{"formula": "orthorhombic Al1 B14 Mg1", "sg": "No. 74", "xc": "r2SCAN meta-GGA", "mean atoms-in-molecules (AIM) basin volume for Mg [Å³]": 5.7, "mean atoms-in-molecules (AIM) basin volume for Al [Å³]": 3.7, "mean atoms-in-molecules (AIM) basin volume for B [Å³]": 8.1}